Na₃Y₃(BO₃)₄ (space group P6₃mc) | r2SCAN | constant-volume specific heat (Cv, 298 K): 0.654 J/g·K
RhSbTe (space group P2₁3) | r2SCAN | constant-volume specific heat (Cv, 298 K): 0.202 J/g·K